According to GGA-PBE, GaNb4Te4Se4 (F-43m) has a calculated density of 6.23 g/cm³, an E_compound − E_competing phases of -8 meV atom⁻¹, an E_coh of 4.57 eV atom⁻¹ and a DOS at the Fermi level of 0.92 per eV per atom. According to HSEsol, K2PdS2 (Immm) has a theoretical min. direct gap of 2.83 eV and a calculated density of 3.53 g/cm³. According to r²SCAN, NpCu2Si2 (I4/mmm) has a calculated density of 8.79 g/cm³, an E_compound − E_competing phases of -140 meV atom⁻¹, an E_coh of 4.80 eV atom⁻¹ and a DOS at the Fermi level of 0.35 per eV per atom. At the PET-OMAD-S (machine-learned potential) level, TiNb3C4 (Pm-3m) shows a transverse acoustic velocity v_T in polycrystalline form of 4.578 km s⁻¹ and a Debye temperature from elastic constants of 686.1 K. According to Boltzmann equation in PET-OMAD (on a structure that the potential relaxed and DFT didn't), PtSiS (Pca21) (temperature: 300) has a phonon mean free path at 50% cumulative lattice thermal conductivity at 300 K (BTE, machine-learning potential) of 203.6 nm. According to r²SCAN, YNiSi3 (Cmmm) (wavelength: 200, thickness: 10) has a smallest principal plasma frequency ħω_p of 2.59 eV, a principal plasma energy ratio ħω_p,mid/ħω_p,max of 0.92, an optical reflectance for 200 nm light of 52 %, a Q_LSP (−ε′/ε″) at 200 nm of 0.47, a CIELAB lightness of 77 and an a* (CIE 1976 L*a*b*) of 0.00. According to r2SCAN with independent particles and HSE06's gap, at 589 nm, Cs2O2 (Immm) has a birefringence at 589 nm (if below the direct band gap) of 0.077 and a real part of the refractive index at 589 nm (provided the direct gap exceeds the photon energy) of 1.76. According to r²SCAN, Zr2BS (P63/mmc) has a calculated density of 5.65 g/cm³, an E_compound − E_competing phases of -49 meV atom⁻¹, an E_coh of 6.51 eV atom⁻¹ and a DOS at the Fermi level of 0.40 per eV per atom. According to PET-OMat-S (machine-learned potential), ScInAlN3 (P3m1) has a VRH shear modulus G of 109.9 GPa, a Hill-averaged Young's modulus of 276.9 GPa, a C11 of 359.4 GPa, a C12 of 131.0 GPa, a C13 of 85.07 GPa and a C33 of 406.6 GPa. According to r²SCAN, monoclinic holmium oxide has an enthalpy of formation of -3.9 eV atom⁻¹. Experiment gives Ho2O3 (body-centred cubic, Ia-3) a formation enthalpy of -449.5 kcal/mol (298.15 K). According to HSE06@PBE, K2S (Fm-3m) has a theoretical lowest direct band-gap energy E_dir of 3.570 eV. According to r²SCAN, AgInS2 (R-3m) has an optical permittivity ε_opt of 9.45, a frequency of the lowest-lying optical mode of 62 1/cm, a maximum phonon frequency ω_max at Γ (with NAC) of 280 1/cm and a vibrational frequency of silver moving in phase with its own copies of 67 1/cm. At the HSE level, Ga3AlAs4 (R3m) shows a theoretical E_g of 1.6 eV. As measured, Ga0.75Al0.25As (alloy, F-43m) has a band gap of 1.81 eV (film, 300 K, direct, reflectivity). According to PBE+D3(BJ), AlB5N6 (R32) (+1.6% [11-20] uniaxial strain) has a directional harmonic mean hole mass ⟨1/m_h*⟩⁻¹ of 1.032 m_e, a strain energy of 4.865 meV atom⁻¹ and a uniaxial tensile stress (negative in compression) of 10.42 GPa. According to GGA-PBE, ScHfNi (Fmmm) has a net magnetization of 0.0 μB per atom. At the DD-RSH-CAM with spin-orbit coupling level, zinc oxide (ZnO) shows a theoretical E_g of 3.9 eV. Experimentally, ZnO (P63mc) has a band gap of 3.25 eV.